Computed values

According to r²SCAN+rVV10, Be1 Ge1 Te6 W2 (P1) has a volume of the conventional unit cell of 1568 Å³ and a number of atoms in the cell of 60.
At the r²SCAN level, Ga3 In1 P4 (Pm) shows a unit cell volume of 172.5 Å³ and a number of formula units Z of 1.
According to HSE, K2TeI2Br2 (Pmmn) has a unit cell volume of 589.8 Å³ and a number of atoms in the cell of 14.
According to r²SCAN, Cu1 Ir1 S2 (R-3m) has a unit cell volume (hexagonal axes) of 220.7 Å³, a number of atoms in the cell of 12 and a volume per atom of 18.39 Å³.
At the r²SCAN level, HfTi2N2 (Immm) shows a volume of the unit cell of 123.0 Å³ and a number of formula units Z of 2.
According to LDA, Fe (Fm-3m) (remark: doubtful) has a cell volume V (4 atoms) of 38.62 Å³.
At the GGA-PBEsol level, Bi1 Cu1 O2 (Pnma) shows a cell volume V of 228.9 Å³, a number of atoms in the cell of 16 and a volume per atom of 14.31 Å³.
At the HSE level, Hg3PtSn8 (Pm-3m) shows a volume of the unit cell (Z = 1) of 329.3 Å³.